According to r2SCAN+rVV10, the AuI(001)/AlP(110) interface has an interface separation energy of 0.201 J m-2, a shortest nearest-neighbor distance across the interface of 3.46 Å and an interfacial dipole of -0.113 eV.
According to r2SCAN+rVV10, the VRh3(100)/SmRh(100) interface has an interface separation energy of 4.51 J m-2, a shortest nearest-neighbor distance across the interface of 2.36 Å and a Φ(VRh3) − Φ(SmRh) of 0.79 eV.
According to r2SCAN+rVV10, the NaMgAs(101)/SrTiO3(100) interface, coincidence cell 2 has an interface separation energy of 1.34 J m-2, a shortest nearest-neighbor distance across the interface of 2.10 Å and an interfacial dipole of -0.778 eV.
According to r2SCAN+rVV10, Fm-3m CaF2(111) on P42/mnm SnO2(100) has an interface separation energy of 1.15 J m-2, a shortest nearest-neighbor distance across the interface of 2.05 Å and an interfacial dipole of -1.22 eV.
According to r2SCAN+rVV10, the RbSmSe2(10-14)/MgO(100) interface has an interface separation energy of 0.504 J m-2, a shortest nearest-neighbor distance across the interface of 2.42 Å and an interfacial dipole of 0.397 eV.
According to r2SCAN+rVV10, W(110) on top of MnP-structured PtSi(111) has a work of interfacial separation per unit area of 4.21 J m-2, an interfacial work of adhesion (bounded above by 2γ of the metal) of 4.21 J m-2, a Young contact angle θY of 86 degrees and an interlayer distance at the interface of 1.91 Å.
According to r2SCAN+rVV10, the rhombohedral InSe(0001)/GdVO4(100) interface has an interface separation energy of 0.29 J m-2, a shortest nearest-neighbor distance across the interface of 3.05 Å and an interfacial dipole of -0.11 eV.
According to r2SCAN+rVV10, the Ca(111)/In(101) interface has an interface separation energy of 1.54 J m-2, a shortest nearest-neighbor distance across the interface of 3.11 Å and a Φ(Ca) − Φ(In) of -0.767 eV.
According to r2SCAN+rVV10, Fm-3m Al(110) on Cc Cu2SnS3(010) (remark: this method failed a lab check: work of separation) has an interface separation energy of 1.51 J m-2.
According to r2SCAN+rVV10, the FeCo(110)/c-BN(110) interface (remark: this method failed a lab check: work of separation) has an interface separation energy of 2.25 J m-2.
At the r2SCAN+rVV10 level, Fm-3m KBr(110) on I-42d CuGaSe2(110) shows an interface separation energy of 0.292 J m-2, a shortest nearest-neighbor distance across the interface of 2.57 Å and an interfacial dipole of -1.95 eV.
At the r2SCAN+rVV10 level, bilayer AlTe (remark: this method failed a lab check: work of separation) shows a separation work of 0.218 J m-2.
At the r2SCAN+rVV10 level, the Tb(0001)/LaTe(100) interface shows an interface separation energy of 1.45 J m-2, a shortest nearest-neighbor distance across the interface of 3.24 Å and a Φ(Tb) − Φ(LaTe) of 0.57 eV.
At the r2SCAN+rVV10 level, the Pt(111)/MoP2(010) interface, coincidence cell 2 shows an interface separation energy of 2.92 J m-2, a shortest nearest-neighbor distance across the interface of 2.22 Å and a Φ(Pt) − Φ(MoP2) of 0.956 eV.
At the r2SCAN+rVV10 level, the KF(100)/AgInSe2(101) interface shows an interface separation energy of 0.214 J m-2, a shortest nearest-neighbor distance across the interface of 2.39 Å and an interfacial dipole of -1.14 eV.
At the r2SCAN+rVV10 level, the InPO4(011)/AlGa3N4(010) [wurtzite (11-20)] interface shows an interface separation energy of 1.35 J m-2 and a shortest nearest-neighbor distance across the interface of 1.82 Å.
At the r2SCAN+rVV10 level, the HfB2(10-11)/YGe(010) interface shows an interface separation energy of 2.90 J m-2, a shortest nearest-neighbor distance across the interface of 2.29 Å and a Φ(HfB2) − Φ(YGe) of -0.148 eV.
According to r2SCAN+rVV10, P63/mmc AuSn(10-10) on P-3m1 MgBe2N2(10-11) (remark: this method failed a lab check: work of separation) has an interface separation energy of 0.53 J m-2.
At the r2SCAN+rVV10 level, the AlB2(0001)/AlN(10-10) interface (remark: this method failed a lab check: work of separation) shows an interface separation energy of 2.19 J m-2.
At the r2SCAN+rVV10 level, the Li(100)/Ba2Nb5O9(001) interface shows an interface separation energy of 1.93 J m-2, a shortest nearest-neighbor distance across the interface of 1.89 Å and a Φ(Li) − Φ(Ba2Nb5O9) of -0.0618 eV.
According to r2SCAN+rVV10, the LaPb3(110)/Cu(110) interface, coincidence cell 3 has an interface separation energy of 2.14 J m-2, a shortest nearest-neighbor distance across the interface of 2.68 Å and a Φ(LaPb3) − Φ(Cu) of -1.25 eV.
At the r2SCAN+rVV10 level, Fm-3m CaO(100) on P-4m2 Ga2AsP(001) [zincblende (100)] shows an interface separation energy of 0.907 J m-2, a shortest nearest-neighbor distance across the interface of 1.94 Å and an interfacial dipole of -2.78 eV.
At the r2SCAN+rVV10 level, P21/c Pb2O3(100) on Fm-3m Na2S(110) shows an interface separation energy of 0.596 J m-2, a shortest nearest-neighbor distance across the interface of 2.21 Å and an interfacial dipole of -0.104 eV.
According to r2SCAN+rVV10, P-3m1 MgCl2(0001) on Fd-3m C(110) has an interface separation energy of 0.250 J m-2, a shortest nearest-neighbor distance across the interface of 3.34 Å and an interfacial dipole of -0.0520 eV.